Computed values

formula & space group & functional & remark & magnetic moment per formula unit [μB] \\
\hline
Zn9Mn3Y & C2/m, #12 & GGA-PBEsol & not the ground state & 8.18 \\
Ni6Pt3Fe2Mn & Pmm2, #25 & AM05 & another spin order may be lower & 14.17 \\
Ca4LiNaRb2I12 & C2/m, #12 & r²SCAN & - & 0.00 \\
thortveitite-type cadmium pyroarsenate & - & r²SCAN & - & 0.00 \\
BiMnRb & P4/nmm, #129 & LAK & - & 0.00 \\
barium thiosilicate & Ama2, #40 & r²SCAN+rVV10 & - & 0.00 \\
CrLi3F6 & P-31c, #163 & r²SCAN+U & the magnetic order is undecided & 3.0 \\
NbZrBaRbO6 & R-3m, #166 & r²SCAN & - & 0.00 \\
WMnNaCl6 & R3, #146 & r²SCAN+U & - & 2.00 \\
MnNiCl6 & P-31m & DFT-LDA & another spin order may be lower & 5.00 \\
MnP-type ZrTe & Pnma & r²SCAN+rVV10 & - & 0.00 \\
Co3Mg3Sc2 & P-3m1, #164 & r²SCAN & the magnetic order is undecided & 3.27 \\
CdO2Cl2 & C2/m, #12 & r²SCAN+rVV10 & - & 0.00 \\
Rh2FeSc & Fm-3m, #225 & r²SCAN & - & 4.58 \\
calcium scandate & Fd-3m, #227 & r²SCAN & - & 0.00 \\
VEuNd2Se6 & Pnnm, #58 & r²SCAN & 4f moments left out; the magnetic order is undecided & 8.08 \\
Al4Pt2Co & R-3m, #166 & GGA-PBEsol & - & 0.00 \\
Ag4HfY & P4/mmm, #123 & r²SCAN & - & 0.00 \\
Hf2BAsO8 & C2, #5 & r²SCAN & - & 0.00 \\
LaRh5Pd2Ga9 & I4mm & r²SCAN & - & 0.00 \\
SmZrPt6 & P4/mmm & r²SCAN & 4f moments left out & 0.00 \\
spinel-like lithium cobaltate & - & r²SCAN & - & 0.00 \\
Co4NiTi & F-43m, #216 & r²SCAN & doubtful; another spin order may be lower & 6.25 \\
KFeVF6 & Imma & r²SCAN & - & 0.00 \\